| Compound | Space group | Functional | Calculated least direct gap [eV] |
|---|---|---|---|
| Np3PaNa3S8 | R-3m, #166 | HSE06 | 1.47 |